crystal, symmetry, method, result
orthorhombic SrCa₂Zn₂, Cmmm, MACE-MPA-0 (machine-learned potential), cell volume 317.0 Å³; number of formula units Z 2
B2 FeRh, Pm-3m, PBE, cell volume 26.76 Å³; number of formula units Z 1
orthorhombic CaGa₄, Fmmm, PBE, cell volume 420.1 Å³; number of formula units Z 4
orthorhombic Ti₃VN₂, Imma, r2SCAN, cell volume (24 atoms) 284.7 Å³
cubic YAl₂, Fd-3m, vdW-DF2, cell volume 500.4 Å³; number of atoms in the cell 24
tetragonal Ca₂HfVO₆, P4/mmm, PBEsol, cell volume 121.8 Å³; number of formula units Z 1; volume per atom 12.18 Å³
tetragonal Hf₅NbRh₄, P4/mmm, MACE-MPA-0 (machine-learned potential), cell volume 179.6 Å³; number of atoms in the cell 10
cubic SiSn, Pm-3m, PBE, cell volume 43.09 Å³; number of formula units Z 1